DFT results

* Sc6CN2 (C2/m, #12): vdW-DF3-opt1 volume of the conventional unit cell 288.3 Å³, number of atoms in the cell 18
* strontium orthovanadate (C2, #5): DFT-PBEsol volume of the conventional unit cell 360.6 Å³, number of atoms in the cell 26, volume per atom 13.87 Å³